Simulation summary

DFT-r2SCAN gives the Hf_{Zr}-F_{O} complex in m-ZrO2 a binding energy Eb (F_{O}⁺ + Hf_{Zr}⁰ → (F_{O}–Hf_{Zr})⁺, energy released on pairing) of 0.00 eV.

DFT-HSE06 predicts that Zn on In's site next to interstitial F in bixbyite In2O3 in Ia-3 (remark: Zn_In–F_i(+1) can rearrange into a lower defect; Zn_In–F_i can rearrange into a lower defect; the host may rearrange around Zn_In(+1); F_i(+1) can rearrange into a lower defect; F_i can rearrange into a lower defect) has a binding energy Eb (Fermi level at the host's own trapped hole's level, energy released on pairing) of 0.13 eV.

PBE0 predicts that the Si_{Ga}-Cl_{O} complex in monoclinic Ga2O3 has a binding energy Eb (Cl_{O}⁺ + Si_{Ga}⁺ → (Cl_{O}–Si_{Ga})²⁺, energy released on pairing) of -1.16 eV.

DFT-HSE06 gives the V_{O}-C_{Al} complex in corundum (Al2O3) (remark: C_Al–v_O(-4) can rearrange into a lower defect; C_Al–v_O(-4) may not be converged; C_Al–v_O can rearrange into a lower defect; the host may rearrange around C_Al–v_O(-4); the host may rearrange around C_Al(-3)) a binding energy Eb (C_{Al}³⁻ + V_{O}⁻ → (C_{Al}–V_{O})⁴⁻, energy released on pairing) of 2.18 eV.